Computed values

compound; space group; functional; remark; result
Ag1 Al1 S1 Te1; Cc, No. 9; GGA-PBEsol; -; "hole effective mass m_h* harmonically averaged over directions 0.320 m₀; Hill-averaged shear modulus G_H 19.18 GPa; Young's modulus E in the Hill approximation 51.94 GPa; Hill-averaged Poisson ratio 0.354; longitudinal wave speed c_L in a polycrystal 4.157 km/s; polycrystalline transverse sound velocity 1.975 km/s"
Mg1 S1 Se2 Te3 Zn5; Pm, No. 6; TASK; -; hole effective mass m_h* harmonically averaged over directions 0.359 m₀
Mn2 Na2 Ni1 O6; R3, No. 146; r2SCAN meta-GGA; doubtful; hole effective mass m_h* harmonically averaged over directions 6.044 m₀
In3GaAl2As2P4; Cm; SCAN+rVV10; -; hole effective mass m_h* harmonically averaged over directions 0.213 m₀